DFT results

Ta3Cr2Ru (P4/mmm); r²SCAN; volume of the unit cell (Z = 1): 90.18 Å³; volume per atom: 15.03 Å³
Ag3RhF6 (P21/c); r²SCAN; cell volume (Z = 2): 281.2 Å³; volume per atom: 14.06 Å³
PbGeF8 (C2/m); r²SCAN; cell volume (20 atoms): 276.0 Å³; volume per atom: 13.80 Å³
CdS (P63mc); PBE; volume of the unit cell: 207.1 Å³; number of atoms in the cell: 8; volume per atom: 25.89 Å³
LaAgIn5 (P4/mmm); PBEsol; cell volume: 174.7 Å³; number of formula units Z: 1
HfSi (Cmmm); LDA; volume of the conventional unit cell (4 atoms): 66.29 Å³
KLaIrO4 (I4mm); SevenNet-l3i5 (machine-learned potential); cell volume (Z = 2): 199.9 Å³
HfTe4 (P4/mcc); HSE06; volume of the unit cell (Z = 2): 317.9 Å³